Computed values

formula & space group & functional & lowest optical phonon at the zone centre (negative if imaginary) [cm⁻¹] \\
\hline
α-PbO & - & r²SCAN+rVV10 & 86.16 \\
B3NP2 & Imm2 & PET-OMat-S (machine-learned potential) & 303.1 \\